r2SCAN gives sodium yttrium orthosilicate (space group Pnma, no. 62) a unit cell volume (Z = 4) of 366.8 Å³.
RPBE gives Ag3Ba4Ge20 (space group Pm-3n, no. 223) a unit cell volume (Z = 2) of 1378 Å³.
r2SCAN gives Cr2Zr2GeO12 (space group Pbcn) a unit cell volume (Z = 4) of 1142 Å³.
r2SCAN gives Ag2Ca3Zn (space group P4/mmm, no. 123) a unit cell volume (Z = 1) of 149.2 Å³.
r2SCAN gives BMo3 (space group Cmcm, no. 63) a cell volume (16 atoms) of 210.2 Å³ and a volume per atom of 13.14 Å³.
r2SCAN predicts that Hf2Zr3Zn3 (space group Immm) has a volume of the conventional unit cell (Z = 2) of 311.7 Å³ and a volume per atom of 19.48 Å³.
r2SCAN predicts that LuO6Sc3 (space group P3m1, no. 156) has a unit cell volume of 114.2 Å³, a number of atoms in the cell of 10 and a volume per atom of 11.42 Å³.
MACE-MPA-0 (machine-learned potential) predicts that HfZrV2Si4 (space group Pmm2) has a volume of the unit cell of 125.3 Å³, a number of formula units Z of 1 and a volume per atom of 15.66 Å³.
r²SCAN+rVV10 predicts that B2O6Tl2Zr (space group P63, no. 173) has a unit cell volume (Z = 2) of 331.3 Å³.
PBEsol predicts that Hf5N6Nb (space group C2/m, no. 12) has a volume of the conventional unit cell (Z = 2) of 269.7 Å³ and a volume per atom of 11.24 Å³.
WC gives AlB2-type yttrium diboride a volume of the unit cell (Z = 1) of 35.47 Å³ and a volume per atom of 11.82 Å³.
PBEsol predicts that I4KLa (space group P4/mmm, no. 123) has a volume of the conventional unit cell (Z = 1) of 248.5 Å³.
SevenNet-0 (machine-learned potential) gives Nb3O8Ta (space group P2/m, no. 10) a cell volume of 146.5 Å³ and a number of formula units Z of 1.
r²SCAN+rVV10 gives Ag3TaTe4 (space group P-43m, no. 215) a unit cell volume of 256.4 Å³ and a number of atoms in the cell of 8.
r2SCAN predicts that In2AlAs2Sb (space group P3m1) has a unit cell volume of 172.4 Å³ and a number of atoms in the cell of 6.
WC gives HgZn5S3Se3 (space group P3m1) a cell volume of 266.7 Å³ and a number of atoms in the cell of 12.
SevenNet-l3i5+D3(BJ) (machine-learned potential) predicts that Ga6O12SSr4 (space group I-43m, no. 217) has a unit cell volume (Z = 2) of 861.2 Å³.
HSE06 predicts that BaGaLiNi (space group R3m, no. 160) has a cell volume V (hexagonal axes) of 274.1 Å³, a number of formula units Z of 3 and a volume per atom of 22.84 Å³.
r2SCAN predicts that rock-salt scandium arsenide (space group Fm-3m, no. 225) has a cell volume (8 atoms) of 164.1 Å³ and a volume per atom of 20.51 Å³.
PBE predicts that Ga3Pt4Zn3 (space group P2/m, no. 10) has a cell volume (10 atoms) of 167.5 Å³ and a volume per atom of 16.75 Å³.
PBE predicts that GaRuZr (space group P-62m, no. 189) has a conventional cell volume (9 atoms) of 153.5 Å³ and a volume per atom of 17.05 Å³.
N12 gives PdRh5 (space group P-3m1, no. 164) a cell volume V (Z = 1) of 83.11 Å³.
r2SCAN gives NiIn18Mo2O36 (space group P1) a unit-cell volume of 696.0 Å³, a number of atoms in the cell of 57 and a volume per atom of 12.21 Å³.
r2SCAN predicts that GeNa2Si (space group C2/c, no. 15) has a unit cell volume (32 atoms) of 769.9 Å³ and a volume per atom of 24.06 Å³.
r2SCAN gives Sr5Bi2O2 (space group Ima2) a conventional cell volume of 1093 Å³ and a number of formula units Z of 4.
PBE gives HfO8Zr3 (space group P-4m2, no. 115) a cell volume V of 137.6 Å³ and a number of atoms in the cell of 12.
SevenNet-0 (machine-learned potential) gives MgCdZr6 (space group Cmmm) a volume of the conventional unit cell of 360.1 Å³ and a number of atoms in the cell of 16.
r²SCAN-L predicts that D03 Mg3Y has a volume of the unit cell of 380.2 Å³ and a number of atoms in the cell of 16.
SevenNet-l3i5 (machine-learned potential) predicts that beta-PtO2 (space group Pnnm) has a unit-cell volume (6 atoms) of 67.17 Å³.
PET-OMAD-S (machine-learned potential) predicts that MgPd5Zn2 (space group I4/mmm, no. 139) has a unit-cell volume (16 atoms) of 229.4 Å³.
r²SCAN+rVV10 gives InS4YZn (space group Imma, no. 74) a cell volume V of 633.4 Å³ and a number of atoms in the cell of 28.
r2SCAN predicts that GaMnPd14 (space group P4/mmm, no. 123) has a unit cell volume (Z = 1) of 237.3 Å³.